C$_{5}$H$_{5}$BO$_{4}$ (space group P2$_{1}$/c, #14) / r²SCAN+D3(BJ)-ATM / unit cell volume (60 atoms): 574.8 Å³
WNb$_{2}$Mo$_{3}$Co$_{7}$ (space group R3m, #160) / PBEsol / unit cell volume (hexagonal axes, Z = 3): 490.0 Å³ / volume per atom: 12.56 Å³
NaSbSe$_{2}$ (space group R-3m, #166) / PBE+D3(BJ) / unit cell volume (hexagonal axes, Z = 3): 300.9 Å³
Sc3Ni8Zn5 (space group Pm-3m) / r2SCAN / unit cell volume (16 atoms): 206.7 Å³
CoSbS$_{4}$ (space group C2/m, #12) / rVV10 / unit cell volume: 242.2 Å³ / number of atoms in the cell: 12
InAlN$_{2}$ (space group Cm, #8) / PBEsol / unit cell volume: 204.8 Å³ / number of formula units Z: 4 / volume per atom: 12.80 Å³
Re$_{5}$Al$_{3}$ (space group P4/mmm, #123) / r2SCAN / unit cell volume (8 atoms): 113.8 Å³
Gd$_{3}$CoSn (space group Pm-3m, #221) / mBEEF / unit cell volume (5 atoms): 132.9 Å³
Cd$_{6}$MgSeTe$_{6}$ (space group Cm, #8) / r2SCAN / unit cell volume (Z = 2): 953.5 Å³
K$_{3}$BaHf$_{2}$W$_{2}$O$_{12}$ (space group P-4m2, #115) / r²SCAN+rVV10 / unit cell volume: 261.2 Å³ / number of atoms in the cell: 20
Gd$_{2}$FeB$_{4}$ (space group Ibam, #72) / PBE+U / unit cell volume (28 atoms): 435.1 Å³
GaSn$_{2}$Bi (space group R3m, #160) / r²SCAN+rVV10 / unit cell volume (hexagonal axes, 12 atoms): 399.7 Å³
α-PbO2-type SnO2 (space group Pbcn) / r2SCAN / unit cell volume (12 atoms): 143.1 Å³
CsAgCl$_{2}$ (space group I-42d, #122) / r2SCAN / unit cell volume (Z = 4): 504.8 Å³
SrCa$_{3}$Sb$_{4}$S$_{8}$F$_{4}$ (space group P1, #1) / r2SCAN / unit cell volume: 443.6 Å³ / number of formula units Z: 1
La4Ag5Au (space group Amm2) / r²SCAN+SOC / unit cell volume: 524.5 Å³ / number of formula units Z: 2
AlGeSe (space group R-3m, #166) / r²SCAN+rVV10 / unit cell volume (hexagonal axes, 18 atoms): 433.4 Å³ / volume per atom: 24.08 Å³
BaPd$_{2}$Se$_{4}$ (space group P2$_{1}$/m, #11) / r2SCAN / unit cell volume (Z = 2): 359.4 Å³
MgIn (space group P4/mmm, #123) / r2SCAN / unit cell volume: 45.36 Å³ / number of formula units Z: 1
Mg2In (space group I4/mmm) / optB88-vdW / unit cell volume (6 atoms): 145.2 Å³ / volume per atom: 24.19 Å³
WC-type MoN (space group P-6m2) / LDA / unit cell volume (Z = 1): 19.35 Å³
CrSbO$_{3}$ (space group Pnma, #62) / r2SCAN / unit cell volume: 227.0 Å³ / number of atoms in the cell: 20
BaPtZn (space group P63/mmc) / r2SCAN / unit cell volume: 156.4 Å³ / number of formula units Z: 2
Cr$_{3}$O$_{4}$ (space group I4$_{1}$/amd, #141) / r²SCAN+U / unit cell volume (28 atoms): 291.2 Å³